Calculated properties

* rhombohedral ZnScNb2N5 in R-3m: r2SCAN volume of the unit cell (hexagonal axes) 2555 Å³, number of atoms in the cell 216, volume per atom 11.83 Å³
* Zr3In2Ga3 in P-6m2: PBE volume of the unit cell 170.0 Å³, number of atoms in the cell 8
* tetragonal Li5ZnSi2 in I-42d: r2SCAN volume of the unit cell 448.0 Å³, number of formula units Z 4, volume per atom 14.00 Å³
* tetragonal MnCo2Pd in P4mm: PBE volume of the unit cell (4 atoms) 51.50 Å³
* orthorhombic FePI in Pmn2_1: MACE-MPA-0 (machine-learned potential) (remark: doubtful: it relaxed to a cell whose proportions differ from the given one's by over 8%) volume of the unit cell 117.0 Å³, number of atoms in the cell 6
* cubic PdCu4Sb in F-43m: BEEF-vdW volume of the unit cell 352.7 Å³, number of atoms in the cell 24
* ScGaN2 in R-3m: AM05 volume of the unit cell (hexagonal axes, 24 atoms) 247.1 Å³, volume per atom 10.29 Å³
* tetragonal TlInSe2 in I4/mcm: optB88-vdW volume of the unit cell (16 atoms) 461.6 Å³
* monoclinic Na4ScNbN4 in P2/m: PBEsol volume of the unit cell (Z = 1) 159.8 Å³, volume per atom 15.98 Å³
* tetragonal Li2ScGaTe4 in I-4: PET-OMat-S (machine-learned potential) volume of the unit cell 523.0 Å³, number of formula units Z 2
* Sc6CuTeSe in P-6: rMS-RPBEl volume of the unit cell 192.5 Å³, number of formula units Z 1
* ZnSe: AM05+U volume of the unit cell (Z = 4) 174.0 Å³
* orthorhombic NiS2 in Pnnm: r2SCAN+rVV10 volume of the unit cell 92.52 Å³, number of formula units Z 2
* tetragonal NaAlTe2 in I-42d: optPBE-vdW volume of the unit cell 552.7 Å³, number of atoms in the cell 16
* rhombohedral HfH2Se in R3m: r2SCAN volume of the unit cell (hexagonal axes, Z = 3) 143.5 Å³
* CaSb3O(PO4)3 in P21/m: r2SCAN volume of the unit cell 607.6 Å³, number of atoms in the cell 40, volume per atom 15.19 Å³
* orthorhombic Ge3Si5 in Amm2: PBE volume of the unit cell 346.0 Å³, number of formula units Z 2
* α-KrF2: vdW-DF2 volume of the unit cell 115.5 Å³, number of atoms in the cell 6, volume per atom 19.26 Å³
* Pt2CuGa in P4/mmm: AM05 volume of the unit cell 54.86 Å³, number of atoms in the cell 4
* wurtzite CdTe in P63mc: Stillinger-Weber (force field) volume of the unit cell 137.7 Å³, number of formula units Z 2
* MnPuI6 in P-31m: r2SCAN+U+rVV10 volume of the unit cell (8 atoms) 323.2 Å³
* monoclinic Fe5B2 in C2/c: r2SCAN+rVV10 volume of the unit cell (28 atoms) 271.0 Å³
* Zr6TcSb2 in P-62m: r2SCAN volume of the unit cell 196.6 Å³, number of atoms in the cell 9
* trigonal BeCl2 in P-3m1: r2SCAN+D4 volume of the unit cell 52.54 Å³, number of atoms in the cell 3, volume per atom 17.51 Å³
* Y8InSb3Te4 in R-3m: r2SCAN+rVV10 volume of the unit cell (hexagonal axes, 48 atoms) 1415 Å³
* orthorhombic KScTi2O6 in Amm2: MACE-MPA-0 (machine-learned potential) volume of the unit cell 246.5 Å³, number of formula units Z 2
* SrCaSn2S4 in P2/m: PBEsol volume of the unit cell (8 atoms) 196.4 Å³, volume per atom 24.55 Å³
* emplectite (BiCuS2): HSEsol volume of the unit cell 340.8 Å³, number of formula units Z 4
* beta-Y2Si2O7 in C2/m: PBE volume of the unit cell 293.6 Å³, number of atoms in the cell 22
* orthorhombic ordered HfVSi0.5Ge0.5 in Fmm2: r2SCAN volume of the unit cell (24 atoms) 386.7 Å³
* orthorhombic BaCo2Si2 in Pnma: r2SCAN volume of the unit cell 409.4 Å³, number of atoms in the cell 20
* CdAlInSe4 in I-4: LDA volume of the unit cell (14 atoms) 354.9 Å³, volume per atom 25.35 Å³